According to r²SCAN, N2Sr [I4/mmm] has an average volume per atom of 15.4 Å3/atom. At the Boltzmann equation in PET-MAD, on a structure that the potential relaxed and DFT didn't level, BeCu2Se4Si [I-42m] (temperature: 300) shows a MLIP-BTE ⟨κ_lat⟩ at 300 K of 8.24 W m⁻¹ K⁻¹, a phonon thermal conductivity in the direction of highest conductivity at 300 K from Boltzmann transport calculations with an ML potential of 8.81 W m⁻¹ K⁻¹, a lattice contribution to the thermal conductivity at 300 K, minimized over direction (Boltzmann equation, ML interatomic potential) of 7.11 W m⁻¹ K⁻¹, a κL,max/κL,min at 300 K (MLIP, BTE) of 1.24, a Tr(κL)/3 of the isotope-pure crystal at 300 K from the phonon Boltzmann equation with an ML interatomic potential of 8.39 W m⁻¹ K⁻¹ and a MLIP-predicted mean relative line width of the phonon modes at 300 K from the Peierls-Boltzmann equation of 1.4 %. According to r²SCAN, Cr2CuFe3S8 [Imm2] has a net magnetic moment μ of 0.73 μB/atom. At the r2SCAN+rVV10 level, FLiO2V2 [I4/mmm] shows a ρ_calc of 4.71 g/cm³ and an E_coh of 5.50 eV/atom.